DFT results

formula, symmetry, method, remark, result
CuCd2GaTe4, "I-42m, tetragonal", r²SCAN, -, volume of the unit cell (Z = 2) 497.0 Å³
bcc metallic silver, -, GGA-PBE, -, volume of the unit cell 35.94 Å³; number of atoms in the cell 2; volume per atom 17.97 Å³
face-centered cubic platinum, -, GGA-PBEsol, -, volume of the unit cell (4 atoms) 60.14 Å³
Sc(BrO3)(SeO4), "P3, trigonal", r²SCAN, -, volume of the unit cell (Z = 1) 162.6 Å³
antiperovskite Sr3NSb, -, N12, -, volume of the unit cell (5 atoms) 136.2 Å³
NiCo3S4, P-3m1, r2SCAN+rVV10, -, volume of the unit cell (48 atoms) 659.5 Å³
spinel cadmium aluminum sulfide, -, revPBE+D3(BJ), -, volume of the unit cell 1069 Å³; number of atoms in the cell 56; volume per atom 19.09 Å³
SnO2, P42/nmc, GGA-PBEsol, -, volume of the unit cell (6 atoms) 68.44 Å³
Al4PSb3, P-4m2, SevenNet-0+D3(BJ) (machine-learned potential), -, volume of the unit cell (8 atoms) 211.5 Å³
Cs4P2O7, "Amm2, orthorhombic", r²SCAN, -, volume of the unit cell 577.5 Å³; number of atoms in the cell 26
In2GaP3, "I-4m2, tetragonal", PET-OMat-S (machine-learned potential), -, volume of the unit cell (12 atoms) 293.9 Å³
BaMgZn2, "Amm2, orthorhombic", MACE-MPA-0 (machine-learned potential), -, volume of the unit cell (Z = 2) 223.6 Å³
ordered Al0.5Ga0.5P, "P-4m2, tetragonal", GGA-PBEsol, -, volume of the unit cell (4 atoms) 81.16 Å³
YZrP, "I4/mmm, tetragonal", r²SCAN, -, volume of the unit cell 251.0 Å³; number of atoms in the cell 12; volume per atom 20.92 Å³
LiAl3Cu12, "Im-3m, cubic", GGA-PBEsol, -, volume of the unit cell (Z = 2) 380.6 Å³; volume per atom 11.89 Å³
Mo2Si3C5, R3m, GGA-PBEsol, -, volume of the unit cell (hexagonal axes) 337.2 Å³; number of formula units Z 3; volume per atom 11.24 Å³
Ba2VWO6, Fm-3m, r2SCAN+U, -, volume of the unit cell (40 atoms) 526.0 Å³
Hg2ZnTe3, "Cc, monoclinic", r2SCAN+rVV10, -, volume of the unit cell 776.6 Å³; number of formula units Z 4
FeBC, "P63mc, hexagonal", PET-OMat-S (machine-learned potential), -, volume of the unit cell 46.68 Å³; number of formula units Z 2; volume per atom 7.779 Å³
RbLiZnS2, I-4m2, GGA-PBEsol, -, volume of the unit cell (10 atoms) 208.5 Å³; volume per atom 20.85 Å³
W4Se3S3Te2, P1, rVV10, doubtful: it relaxed to a cell whose proportions differ from the given one's by over 8%, volume of the unit cell 259.8 Å³; number of atoms in the cell 12
TiMoS4, "P-6m2, hexagonal", vdW-DF2, -, volume of the unit cell (Z = 1) 123.4 Å³
Sc2AlIn3N6, "P1, triclinic", SevenNet-0 (machine-learned potential), -, volume of the unit cell 174.5 Å³; number of formula units Z 1; volume per atom 14.54 Å³
InGaAl5N7, "R3m, rhombohedral", r²SCAN, -, volume of the unit cell (hexagonal axes) 472.4 Å³; number of atoms in the cell 42; volume per atom 11.25 Å³
copper indium selenide (CuInSe2), "P-4m2, tetragonal", rMS-RPBEl, -, volume of the unit cell (4 atoms) 100.5 Å³; volume per atom 25.13 Å³
WMoIrRh, "Pmmm, orthorhombic", TM, -, volume of the unit cell (Z = 1) 58.62 Å³
SrGeSb2O8, "C2/m, monoclinic", GGA-PBEsol, -, volume of the unit cell 341.6 Å³; number of formula units Z 2
RbKMg2Sb2, "P4mm, tetragonal", r²SCAN, -, volume of the unit cell 199.0 Å³; number of formula units Z 1
Ti4Co4Cu4Ga2AlIn, "I-42m, tetragonal", SOGGA, -, volume of the unit cell 409.3 Å³; number of formula units Z 2
simple cubic germanium, -, vdW-DF, -, volume of the unit cell 22.37 Å³; number of atoms in the cell 1
WTiO4, "I-4m2, tetragonal", GGA-PBE, -, volume of the unit cell 135.1 Å³; number of atoms in the cell 12; volume per atom 11.25 Å³
TbAuCu4, "F-43m, cubic", MACE-MPA-0 (machine-learned potential), -, volume of the unit cell 366.2 Å³; number of atoms in the cell 24; volume per atom 15.26 Å³